## hexagonal Pd2Ge(11-21) slab [P-62m]
the study of adsorption in HSE06+D4 (starting from r2SCAN's structures) results
hydrogen adsorption energy E_ads at the HSE06-D4 level: -0.68 eV

## CaRuSn2 [Cmcm], (010) surface
the study of adsorption in HSE06+D4 (starting from r2SCAN's structures) results
hydrogen adsorption energy E_ads at the HSE06-D4 level: -0.41 eV
nitrogen adsorption energy E_ads at the HSE06-D4 level: 0.38 eV
HSE06+D4 adsorption energy difference (H minus N): -0.79 eV

## Cr2Nb2C3(31-1) slab [C2/m]
the study of adsorption in HSE06+D4 (starting from r2SCAN's structures) results
hydrogen adsorption energy E_ads at the HSE06-D4 level: -1.06 eV
nitrogen adsorption energy E_ads at the HSE06-D4 level: -1.30 eV
HSE06+D4 adsorption energy difference (H minus N): 0.23 eV

## zirconium monotelluride(11-20) slab [P-6m2]
the study of adsorption in HSE06+D4 (starting from r2SCAN's structures) results
remark: at this coverage
hydrogen adsorption energy E_ads at the HSE06-D4 level: -0.70 eV